First-principles data

## FeCuNi3 (Imm2)
PBEsol results
remark: another spin order may be lower
magnetic moment: 4.13 μB per formula unit

## Y2PdN (Cmcm)
LDA results
net magnetic moment: 0.00 μB/formula unit